First-principles data

1. CaNi$_{2}$P$_{2}$ (P$\bar{3}$m1, No. 164): DFT-r2SCAN formation energy from the elements -0.85 eV/atom
2. C10H8CoN14 (C2/c): r²SCAN+rVV10 C$_{44}$ 4.2 GPa, C$_{55}$ 8.6 GPa, C$_{66}$ 7.6 GPa, C$_{15}$ -1.9 GPa, C$_{25}$ -5.7 GPa, C$_{35}$ -6.8 GPa
3. Hf$_{7}$ZrO$_{16}$ (P$\bar{1}$, No. 2), point defect V$_{Hf}$, site 2i at 0.33 0.09 0.97: r²SCAN with HSE06 band edges E$_{ZPL}$ (electron capture, initial charge -3) 3.59 eV, structural relaxation energy after a defect of charge -3 captures an electron 1.49 eV, average phonon energy ⟨ħω⟩ for electron trapping at a defect of charge -3 56 meV, lower limit on the Huang–Rhys factor for electron capture by a center of charge -3 26.3, classical energy barrier to non-radiative electron capture by the defect in charge state -3 0.74 eV, emission peak energy for radiative electron capture in charge state -3 2.10 eV
4. ferroelectric LN (R3c, No. 161): vdW-DF3-opt2 elastic modulus C$_{33}$ 234 GPa, elastic modulus C$_{44}$ 62.1 GPa, elastic modulus C$_{66}$ 70.7 GPa [observed: C33 = 245 GPa (single crystal), C44 = 59.5 GPa (single crystal), C66 = 75 GPa (single crystal)]